We ran r²SCAN on the (10-14) surface of KYO2 in R-3m (ending in O over KY) and found that its surface energy γ is 0.68 J m⁻².

We ran HSE on a defect pair of Lu replacing Hf and Ba replacing Hf in monoclinic HfO2 (remark: the host may rearrange around Ba_Hf–Lu_Hf(-1)) and found that its metastable double acceptor level (-2/-1) above Ev is 1.88 eV and its metastable double acceptor level (-2/-1) below Ec is 3.80 eV.

When rhombohedral Ni6Y2SiB in R-3m is calculated with r²SCAN, the bulk modulus is 151 GPa.

When cubic H3OSbF6 in I2_13 is calculated with r2SCAN+rVV10, the average Bader volume per Sb atom is 8.2 Å³, the average Bader volume per O atom is 16.8 Å³, the average Bader volume per H atom is 1.3 Å³ and the average Bader volume per F atom is 15.5 Å³.

When monoclinic ZrTl2O3 in P2_1/m is calculated with r²SCAN, the density is 7.62 g/cm^3, the energy relative to the most stable decomposition products is 44 meV atom⁻¹ and the atomization energy per atom is 5.22 eV/atom.

We ran HSE on orthorhombic TeI3Cl in Pmn2_1 and found that its theoretical smallest direct gap is 1.88 eV.

When monoclinic Pt2ScSi2 in C2/m is calculated with r²SCAN, the elastic stiffness C11 is 353 GPa, the elastic stiffness C12 is 116 GPa, the elastic stiffness C13 is 95.4 GPa, the elastic stiffness C22 is 244 GPa, the elastic stiffness C23 is 137 GPa and the elastic stiffness C33 is 242 GPa.

We ran PBEsol+SOC on tetragonal PtRh2Co in I-4m2 and found that its net spin moment is 0.59 μ_B/atom.

We ran r2SCAN+rVV10 on monoclinic Bi2Rb5Sb2 in C2/m and found that its elastic shear modulus is 8 GPa and its E-modulus is 20 GPa.

We ran r²SCAN on tetragonal CoV2Ti2 in I4/mmm and found that its shortest V–V bond length is 2.51 Å and its Ti–Co nearest-neighbor distance is 2.60 Å.

We ran r2SCAN+rVV10 with HSE06 band edges on P42/mbc PdSe(001) on P4/nmm CaHBr(001) and found that its Ev(PdSe) - Ev(CaHBr) is 2.30 eV and its Ec(PdSe) - Ec(CaHBr) is -1.94 eV.

We ran r²SCAN on YAg3P2S8 in C2/c and found that its max. polar LO freq. is 585 1/cm.

We ran r2SCAN with HSE06 band edges on monoclinic Tl3BS3 in P2_1/m and found that its n-type pinning energy below the conduction band minimum is 0.24 eV.

When monoclinic GaScY6N8 in P2/m (-3% (001) biaxial strain) is calculated with MACE-MPA-0 (machine-learned potential), the average volume per atom is 13.2 Å3/atom.

We ran r²SCAN on SrFeIO6 in P312 and found that its I-site Vzz is 0.59 ×10²¹ V/m², its asymmetry parameter η of the I EFG tensor is 0.04, its unsigned quadrupole coupling constant (QCC) of I is 9.87 MHz, its highest-frequency I NQR line is 2.96 MHz, its O-site Vzz is 13.1 ×10²¹ V/m² and its asymmetry parameter η of the O EFG tensor is 0.27.

When CB electrons in orthorhombic Sn2Pt2NbY in Pmn2_1 is calculated with r2SCAN + spin-orbit coupling (remark: The undoped crystal's own electrons and holes change the coefficient by 10 μV/K or more up to 10¹⁸ per cm³ at 600 K and up to 10¹⁹ at 900 K, and the second set's often at heavier doping and lower temperature too. Those values hang on the gap, and on giving electrons and holes the same relaxation time. HSE06 gives these bands a gap of 0.93 eV), the S at carrier concentration 1e+18 cm⁻³ and T = 300 K is -536 μV/K, the S at carrier concentration 1e+19 cm⁻³ and T = 300 K is -340 μV/K, the S at carrier concentration 1e+20 cm⁻³ and T = 300 K is -161 μV/K and the S at carrier concentration 1e+21 cm⁻³ and T = 300 K is -46 μV/K.

We ran rSCAN on tetragonal CdCu2I4 in P-42m and found that its theoretical bandgap energy is 1.48 eV.

When F replacing Se in chalcopyrite InCuSe2 in I-42d (Δμ at the growth limit of lowest defect ΔHf) is calculated with r2SCAN with HSE06 band edges (remark: further charges may be stable), the formation energy for EF in the middle of the band gap is 1.02 eV.

When rhombohedral Zn5Pb2S7 in R3m is calculated with HSE, the theoretical bandgap energy is 0.78 eV.

We ran r²SCAN on orthorhombic Ga2Co3Ge2(0 0 1) surface in Immm (outermost layer half a layer of Co, subsurface Ga) and found that its shift of the outer Co atoms toward the vacuum, relative to the slab midplane is -0.18 Å.

We ran r2SCAN+rVV10 on Sc2Te3 in Fddd (at 600 K) and found that its lattice thermal conductivity is 1.8 W/m·K, its lattice thermal conductivity κl in the absence of isotopic disorder is 1.8 W/m·K, its lattice thermal conductivity including grain-boundary scattering (100 nm grains) is 1.2 W/m·K, its lattice component of thermal diffusivity is 1.3 mm²/s, its ρc_v is 1.38 MJ/(m³ K) and its anharmonic phonon line width in % of frequency (heat-capacity-weighted average) is 3.7.

When trigonal IrCo2TiSi5 in P3m1 (+1% (0001) biaxial strain) is calculated with GGA-PBEsol, the average volume per atom is 14.1 Å3/atom.

We ran PBEsol+DMFT on tetragonal Pd3RuGe2Si2 in P4mm (+1.5% (001) biaxial strain) and found that its largest long-lived d-shell local moment in the paramagnetic state is 0.376 Bohr magnetons, its largest instantaneous d-shell magnetic moment is 1.476 Bohr magnetons and its mass enhancement m*/m is 1.610.

When rhombohedral RhKSe2 in R3m (under biaxial strain of +3% in the (0001) plane, other dimensions fixed) is calculated with HSE12, the theoretical bandgap energy is 1.92 eV.

We ran r2SCAN+rVV10 on tetragonal In2CdPbCl6 in P4mm and found that its theoretical smallest direct gap including spin–orbit coupling (SOC) is 2.97 eV.

When NdAl3(BO3)4 in R32 (at 300 K) is calculated with r²SCAN, the phonon frequency below which 50% of the heat is carried for a grain size of 100 nm is 132 1/cm and the phonon frequency below which 90% of the heat is carried for a grain size of 100 nm is 301 1/cm.

We ran r2SCAN+rVV10 on melt-quenched amorphous Ti0.61Bi0.39O1.805 (remark: a learned potential made the glass; this method failed its lab check; its conductivities tend to be low) and found that its κ at 300 K in the Allen-Feldman model is 0.812 W/m·K and its coefficient of thermal diffusivity at 300 K is 0.338 mm²/s.

We ran r2SCAN+rVV10 on Fd-3m Bi2Ru2O7(100) on Pbca HfO2(010) and found that its shortest interatomic distance across the interface is 2.03 Å.

When the (312) surface of Th4AlGe in I422 is calculated with r2SCAN+rVV10, the surface energy γ is 1.50 J m⁻².

We ran r²SCAN on rhombohedral Cu3K3P2 in R-3m and found that its elastic shear modulus is 13.8 GPa, its E-modulus is 35.8 GPa, its Poisson ratio (ν) is 0.30, its density is 3.32 g/cm^3, its bulk modulus −V(∂P/∂V) is 29.5 GPa and its universal anisotropy index A^U is 3.0.

We ran r²SCAN on Y2Ni4AuAs3 in P-4m2 and found that its average volume per atom is 16.2 Å3/atom.

We ran HSE on Fe on Si's site in amorphous Na2Si2O5 (mean over sites) (remark: this method missed its lab check; a learned potential made the glass; HSE06 spreads holes too much in silica) and found that its vertical charge transition level above the VBM, charge -2 to -1 is 2.78 eV and its E_CBM − ε_vert(-2→-1) is 2.44 eV.